DFT results

Crystal, Space group, Method, Remark, Magnetic moment [μB per formula unit]
(NO2)BF4, R3m, optB86b-vdW, -, 0.00
NiGdSi, No. 62, GGA-PBE, -, 0.00
PbTi2SnO6, Pmm2, GGA-PBEsol, -, 0.00
BiIn2O3F3, P21212, r2SCAN+rVV10, -, 0.00
GdY2Fe9, R3m, GGA-PBEsol, another spin order may be lower, 23.79
Tl12Sb4Te3S9, R3, HSE06+D3, -, 0.00
Li12Mo5O20(AsO4), P1, r²SCAN, the magnetic order is undecided, 1.00
CrK3H6, No. 225, BLYP, another spin order may be lower, 3.0
cubic NiIrSr2O6, -, r²SCAN, other calculations of this phase find no net moment, 5.0
NiAg2Sr2O2Se2, No. 139, MS-PBEl, other calculations of this phase find no net moment, 1.71
Ta4CeB5, No. 65, GGA-PBE, -, 0.00
Cr4AgZnS8, F-43m, GGA-PBEsol, -, 11.00